Computed values

## Hf2AuIn [I4/mmm]
PET-OMat-S (machine-learned potential) results
unit-cell volume (8 atoms): 162.1 Å³

## GeSn3 [I-42d]
PBEsol results
unit-cell volume: 505.9 Å³
number of formula units Z: 4

## AlBi2In [R3m]
PBEsol results
unit cell volume (hexagonal axes): 418.7 Å³
number of formula units Z: 3

## AgIO2Sr2 [R-3m]
r²SCAN+rVV10 results
volume of the unit cell (hexagonal axes, Z = 3): 439.7 Å³

## KMgS3Sc [P21/m]
r²SCAN+rVV10 results
unit-cell volume: 291.4 Å³
number of formula units Z: 2

## Ca4N4Ti [P-1]
r²SCAN results
unit cell volume (18 atoms): 284.0 Å³

## Gd2Mg3Ru [P4/mmm]
r²SCAN results
unit cell volume: 144.0 Å³
number of atoms in the cell: 6
volume per atom: 24.00 Å³

## Sb4Se3Te3 [P-1]
PBE+D3(BJ) results
volume of the conventional unit cell (10 atoms): 292.7 Å³
volume per atom: 29.27 Å³

## O4SiSn [Cc]
LDA results
remark: doubtful: it relaxed to a cell whose proportions differ from the given one's by over 8%
cell volume: 354.8 Å³
number of atoms in the cell: 24

## BrCl4Cs2ISn [I4mm]
PET-OMAD-S (machine-learned potential) results
volume of the conventional unit cell (18 atoms): 608.1 Å³
volume per atom: 33.78 Å³

## CaI2 [Pnnm]
r²SCAN+D4 results
volume of the conventional unit cell: 245.7 Å³
number of formula units Z: 2

## Ge6Mn6Tb [P6/mmm]
r²SCAN results
cell volume V: 189.7 Å³
number of formula units Z: 1
volume per atom: 14.59 Å³

## Co4Ge7Lu [P-43m]
r²SCAN results
unit cell volume: 185.2 Å³
number of formula units Z: 1
volume per atom: 15.43 Å³

## CN2Ra [I4/mcm]
r²SCAN results
volume of the unit cell (16 atoms): 282.6 Å³

## PaPm2Rb2S6 [C2/m]
r²SCAN+rVV10 results
unit cell volume (Z = 2): 678.5 Å³
volume per atom: 30.84 Å³

## F12RbRh3Tl2 [R-3m]
r²SCAN results
volume of the conventional unit cell (hexagonal axes): 877.0 Å³
number of atoms in the cell: 54